Calculated properties

* InMg2Pd (P4/mmm, tetragonal), (102)-oriented surface, outermost layer Mg, subsurface PdIn: r²SCAN azimuthally averaged tensile surface stress 1.7 N/m
* Magnéli phase O15V8, (011)-oriented surface, outermost layer O, subsurface O and 2 O: r²SCAN azimuthally averaged tensile surface stress 1.1 N/m
* NSi3Zr5 (P6_3/mcm, hexagonal), (0001)-oriented surface, outermost layer a half-occupied layer of Zr2N, subsurface Zr3Si3: r²SCAN azimuthally averaged tensile surface stress 0.8 N/m
* MoPtTa6 (I4/mmm, tetragonal), (001)-oriented surface, outermost layer a half-occupied layer of MoPt, subsurface 2 Ta: r²SCAN azimuthally averaged tensile surface stress 1.7 N/m
* CrNb2Se4 (C2/m, monoclinic), (100)-oriented surface, outermost layer a half-occupied layer of Cr, subsurface Se: r²SCAN azimuthally averaged tensile surface stress 0.1 N/m
* mawsonite (Cu6Fe2S8Sn), (110)-oriented surface, outermost layer a half-occupied layer of Cu, subsurface 2 S: r²SCAN azimuthally averaged tensile surface stress -0.5 N/m
* Pt2B (Pnnm), (100) surface, ending in half a plane of Pt over B: r²SCAN azimuthally averaged tensile surface stress 1.3 N/m
* Ag2BaCaSb2 (P-3m1, trigonal), (0001)-oriented surface, outermost layer a half-occupied layer of Ba, subsurface Sb: r2SCAN+rVV10 azimuthally averaged tensile surface stress 0.2 N/m
* Ca3Pt4Si4 (Immm), (010) surface, ending in Ca3Pt4Si4 over Ca3Pt4Si4: r²SCAN azimuthally averaged tensile surface stress 0.9 N/m
* DySe (Fm-3m), (110) surface, ending in DySe over DySe: r²SCAN azimuthally averaged tensile surface stress 1.3 N/m
* B4Fe3 (Immm, orthorhombic), (001)-oriented surface, outermost layer Fe, subsurface B: r²SCAN azimuthally averaged tensile surface stress 2.5 N/m
* YAl2 (Fd-3m), (110) surface, ending in half a plane of Al over YAl: r²SCAN azimuthally averaged tensile surface stress 0.8 N/m
* ScAuAl4Ge2 (R-3m), (0001) surface, ending in half a plane of Sc over Ge: r²SCAN azimuthally averaged tensile surface stress -0.2 N/m
* Mg2PtY (Cmcm, orthorhombic), (010)-oriented surface, outermost layer Y, subsurface 2 Mg: r²SCAN azimuthally averaged tensile surface stress 0.9 N/m
* C18H20N4NiO6 (P-1, triclinic), (001)-oriented surface, outermost layer H, subsurface H, C, H, N, 2 C, CH, 2 C and N: r2SCAN+rVV10 azimuthally averaged tensile surface stress 0.1 N/m
* Ir2MnTe6 (C2/m, monoclinic), (001)-oriented surface, outermost layer a half-occupied layer of Mn, subsurface Te: r²SCAN azimuthally averaged tensile surface stress 0.1 N/m
* NdPt (Pnma), (210) surface, ending in Pt over Nd: r²SCAN azimuthally averaged tensile surface stress 1.2 N/m
* GeIr (Pnma, orthorhombic), (101)-oriented surface, outermost layer Ge, subsurface Ir2Ge: r²SCAN azimuthally averaged tensile surface stress 2.9 N/m
* shandite-type Pd3S2Tl2, (0001)-oriented surface, outermost layer a half-occupied layer of Tl, subsurface S: r²SCAN azimuthally averaged tensile surface stress 0.8 N/m
* Ca2MnVO6 (P21/m), (12-1) surface, ending in 2 O over O: r2SCAN+U azimuthally averaged tensile surface stress 0.3 N/m
* IrSiY (Pnma, orthorhombic), (101)-oriented surface, outermost layer Y2Si, subsurface Ir: r²SCAN azimuthally averaged tensile surface stress 1.4 N/m
* In6Sc5Y (Immm, orthorhombic), (123)-oriented surface, outermost layer In6Sc5Y, subsurface In6Sc5Y: r²SCAN azimuthally averaged tensile surface stress 1.1 N/m
* Pt2Al (Pnma), (001) surface, ending in Pt over Al: r²SCAN azimuthally averaged tensile surface stress 1.6 N/m
* CNZr4 (Imma, orthorhombic), (011)-oriented surface, outermost layer a half-occupied layer of N, subsurface 4 Zr: r²SCAN azimuthally averaged tensile surface stress 0.3 N/m